We ran DFT (PBE) on Heusler Ni₂MnSn and found that its cell volume V (Z = 4) is 222.4 Å³.